Simulation summary

crystal & space group & case & functional & remark & result \\
\hline
Mg$_2$SnSiN$_4$ & I$\bar{4}$2m, No. 121 & 3 GPa & HSE06 & - & volume change -1.701 % \\
TaCoSe5 & Cmcm & - & HSE06 & - & calculated band gap 0.0 eV \\
wurtz-stannite AgCd$_2$GaS$_4$ & - & interstitial H atom (H$_\text{i}$), under the most favorable growth conditions for the defect & r2SCAN with HSE06 band edges & - & formation energy ΔE$_f$ with the Fermi level at the center of the bandgap 1.13 eV \\
MnSi on an AlSb(110) substrate & - & - & r2SCAN with HSE06 band edges & this method failed a lab check: a barrier's change between two contacts on one III–V crystal; this method failed a lab check: a barrier's change between two nitrides or other such compounds on Si or Ge & barrier height Φ$_{Bn}$ 0.89 eV; barrier height Φ$_{Bp}$ 0.68 eV \\
Pd$_2$Cu$_2$Zn$_7$ & Imm2, No. 44 & - & r2SCAN & - & DOS(E$_F$) 0.28 per eV per atom \\
Zr$_2$Pd$_2$CuAuIn$_2$ & P$\bar{4}$m2, No. 115 & - & r2SCAN & - & C11 211 GPa; C12 80.0 GPa; C13 135 GPa; C33 159 GPa; C44 70.2 GPa; C66 15.5 GPa \\
Co$_2$CuGa$_3$ & P4/mmm, No. 123 & - & r2SCAN & - & volume-specific absorption cross-section σ$_{abs}$/V of a small sphere in H₂O (400–700 nm) 16 μm²/μm³; volume-specific absorption cross-section σ$_{abs}$/V of a small sphere in H₂O (700–1350 nm) 6.3 μm²/μm³ \\
AgAsO$_3$ & C2/c, No. 15 & - & HSE06 & - & calculated band gap 2.3 eV \\